Within r²SCAN+rVV10, Co2TeSe3 (C2/m) is found to have a principal component of the electric field gradient at the tellurium site of -10.0 ×10²¹ V/m² and a η of the EFG at Te of 0.87.

Pd8Nb2Ta (C2/m, no. 12) was studied in r²SCAN, where its principal component of the electric field gradient at the tantalum site equals -6.84 ×10²¹ V/m², its η of the EFG at Ta equals 0.28, its Ta quadrupolar coupling constant CQ (absolute value) equals 525 MHz, its Ta NQR frequency ν_NQR (highest line) equals 112 MHz, its principal component of the electric field gradient at the niobium site equals 1.90 ×10²¹ V/m² and its η of the EFG at Nb equals 0.14.

C2H6ClCuN7 (P2_1/c, no. 14) was studied in r²SCAN+rVV10, where its principal component of the electric field gradient at the copper site equals -9.79 ×10²¹ V/m², its η of the EFG at Cu equals 0.17, its Cu quadrupolar coupling constant CQ (absolute value) equals 52.1 MHz, its Cu NQR frequency ν_NQR (highest line) equals 26.2 MHz, its principal component of the electric field gradient at the chlorine site equals 33.1 ×10²¹ V/m² and its η of the EFG at Cl equals 0.10.

Ba6Rh2P (C2/m) was studied in r²SCAN+rVV10, where its principal component of the electric field gradient at the rhodium site equals -6.80 ×10²¹ V/m², its η of the EFG at Rh equals 0.63, its principal component of the electric field gradient at the phosphorus site equals -0.60 ×10²¹ V/m² and its η of the EFG at P equals 0.30.

Al3Cr2Sc4C3 (C2/c, no. 15) was studied in r²SCAN, where its principal component of the electric field gradient at the chromium site equals 3.76 ×10²¹ V/m², its η of the EFG at Cr equals 0.96, its Cr quadrupolar coupling constant CQ (absolute value) equals 13.6 MHz and its Cr NQR frequency ν_NQR (highest line) equals 7.79 MHz.

Within r²SCAN+rVV10, Rb2Po5 (C2/m, no. 12) is found to have a principal component of the electric field gradient at the rubidium site of -1.64 ×10²¹ V/m², a η of the EFG at Rb of 0.09, a Rb quadrupolar coupling constant CQ (absolute value) of 5.28 MHz and a Rb NQR frequency ν_NQR (highest line) of 2.65 MHz.

Within r²SCAN+rVV10, alumohydrocalcite (CaAl2(CO3)2(OH)4·4H2O) is found to have a principal component of the electric field gradient at the calcium site of 1.90 ×10²¹ V/m², a η of the EFG at Ca of 0.38, a Ca quadrupolar coupling constant CQ (absolute value) of 1.88 MHz and a Ca NQR frequency ν_NQR (highest line) of 0.397 MHz.

Ga2Mg3 (Immm, no. 71) was studied in r²SCAN, where its principal component of the electric field gradient at the gallium site equals -3.05 ×10²¹ V/m², its η of the EFG at Ga equals 0.15, its Ga quadrupolar coupling constant CQ (absolute value) equals 12.6 MHz and its Ga NQR frequency ν_NQR (highest line) equals 6.33 MHz.

Within r²SCAN+U, Ca2LaMoO6 (P-1) is found to have a principal component of the electric field gradient at the calcium site of 4.12 ×10²¹ V/m², a η of the EFG at Ca of 0.22, a Ca quadrupolar coupling constant CQ (absolute value) of 4.06 MHz, a Ca NQR frequency ν_NQR (highest line) of 0.867 MHz, a principal component of the electric field gradient at the lanthanum site of -22.6 ×10²¹ V/m² and a η of the EFG at La of 0.43.

CrTiO4 (P2/c) was studied in r²SCAN+U, where its principal component of the electric field gradient at the chromium site equals -6.78 ×10²¹ V/m², its η of the EFG at Cr equals 0.30, its Cr quadrupolar coupling constant CQ (absolute value) equals 24.6 MHz, its Cr NQR frequency ν_NQR (highest line) equals 12.5 MHz, its principal component of the electric field gradient at the titanium site equals 2.88 ×10²¹ V/m² and its η of the EFG at Ti equals 0.71.

Within r²SCAN, CrMgYS4 (Imma, no. 74) is found to have a principal component of the electric field gradient at the chromium site of -1.68 ×10²¹ V/m², a η of the EFG at Cr of 0.23, a Cr quadrupolar coupling constant CQ (absolute value) of 6.09 MHz and a Cr NQR frequency ν_NQR (highest line) of 3.07 MHz.

durangite (NaAlAsO4F) was studied in r²SCAN, where its principal component of the electric field gradient at the fluorine site equals 10.3 ×10²¹ V/m² and its η of the EFG at F equals 0.33.